Calculated properties

CoPO$_3$F·3H$_2$O in P$\bar{1}$, No. 2 was studied in r²SCAN+U+rVV10, where its net spin moment equals 0.0 μB/atom.
Fr$_3$K(TeO$_3$)$_2$ in P$\bar{3}$m1, No. 164 was studied in r²SCAN+rVV10, where its K 3p electron count per atom (filled states) equals 6.0, its occupied K 3p band center relative to the valence band maximum equals -11.45 eV, its Te 5s electron count per atom (filled states) equals 1.2, its occupied Te 5s band center relative to the valence band maximum equals -8.00 eV, its Te 5p electron count per atom (filled states) equals 2.1 and its occupied Te 5p band center relative to the valence band maximum equals -3.44 eV.
Within r²SCAN with hybrid band edges, an a-Sc$_2$O$_3$ gate dielectric on Si$_3$Ge (remark: a learned potential made the glass; this method failed its lab check) is found to have a conduction band offset (CBO, the insulator minus the semiconductor) of 1.84 eV and a valence band offset (VBO, barrier for holes from the semiconductor into the insulator) of 3.022 eV.
Within r²SCAN+U+rVV10, NiPt(NH$_3$)$_4$(C$_2$O$_4$)$_2$·4H$_2$O in I222, No. 23 is found to have a ΔE$_{hull}$ of 47 meV atom⁻¹, a volumetric mass density of 2.52 g cm⁻³ and an E$_{form}$ (SOC) of -0.890 eV/atom.
Within r2SCAN, La(CO3)(OH) in P212121 is found to have a centroid of the La-projected phonon DOS of 133 1/cm, a centroid of the H-projected phonon DOS of 1604 1/cm, a centroid of the C-projected phonon DOS of 1012 1/cm and a centroid of the O-projected phonon DOS of 464 1/cm.
Within r²SCAN+rVV10, calcium bismuth oxide (Ca$_2$Bi$_{10}$O$_{17}$) in P1, No. 1 is found to have a rate of change of the band gap with pressure of -93.7 meV/GPa, a theoretical ∂E$_g$/∂(ln V) of 3.56 eV and a hydrostatic bulk modulus of 38.0 GPa.
Within HSE06 with spin–orbit coupling, conduction electrons in cubic Na$_3$Sb in Fm$\bar{3}$m, No. 225 is found to have a maximum S²σ/τ at 300 K for abs(S) ≥ 100 μV/K of 6.9 ×10¹⁰ W/(m K² s).
Within r2SCAN, the Co-Rh-Ir compound CoRh$_5$Ir$_6$ in Immm, No. 71 is found to have an absolute local spin moment on Co including SOC of 2.01 Bohr magnetons and an absolute local spin moment on Rh including SOC of 0.12 Bohr magnetons.
Within r²SCAN with spin–orbit coupling, free holes in Ba$_2$Ta$_6$O$_{15}$(TeO$_3$)$_2$ in C2/m, No. 12 is found to have a thermopower at 300 K for a doping level of 1e+18 cm⁻³ of 711 uV/K, a thermopower at 300 K for a doping level of 1e+19 cm⁻³ of 513 uV/K, a thermopower at 300 K for a doping level of 1e+20 cm⁻³ of 320 uV/K and a thermopower at 300 K for a doping level of 1e+21 cm⁻³ of 151 uV/K.
cesium molybdenum bromide (Cs$_3$Mo$_2$Br$_9$) in P6$_3$/mmc, No. 194 was studied in r²SCAN+U+rVV10, where its Weiss temperature θ$_W$ equals -201 K.
Within r2SCAN, gold zinc antimonide (Au$_2$ZnSb) in C2/m, No. 12 is found to have a principal EFG component V$_{zz}$ at the Zn site of -6.45 ×10²¹ V/m², an EFG asymmetry (Zn) of 0.46, an abs(C$_Q$) for Zn of 19.0 MHz, a highest Zn NQR frequency of 5.50 MHz, a principal EFG component V$_{zz}$ at the Sb site of -9.84 ×10²¹ V/m² and an EFG asymmetry (Sb) of 0.48.
Within HSE06, CdBe4S2Se3 in Imm2 (+1.5% uniaxial strain along [010]) is found to have a theoretical min. direct gap of 3.161 eV.
The (100) surface plane of Ca-Cu compound Ca$_2$Cu in Pnma, No. 62 (terminated by Cu over 2 Ca) was studied in r²SCAN+rVV10, where its isotropic part of the surface stress tensor (positive for tension) equals 0.2 N/m.
hexagonal cadmium sulfide (0001)A on cubic sodium selenide (111) was studied in r²SCAN+rVV10, where its separation work equals 0.702 J m-2, its minimum distance across the interface d$_{min}$ equals 2.75 Å and its interface dipole potential equals 1.82 eV.
NiGaAl2 in Pnma was studied in r2SCAN, where its mean atomic volume equals 14 A^3/atom.
AgCuSb in F-43m was studied in PET-OMAD-S (machine-learned potential), where its softest optical mode frequency at q = 0 (negative if unstable) equals 114.0 1/cm.